Simulation summary

Ba7Ge6 in Pnma, #62 was studied in r2SCAN, where its energy of formation equals -0.69 eV/atom.
Within r2SCAN, Ta6V3Ni3C2 in Imm2, #44 is found to have a states at Fermi level with spin-orbit coupling of 0.72 per eV per atom and a cohesive energy with spin-orbit coupling of 6.72 eV/atom.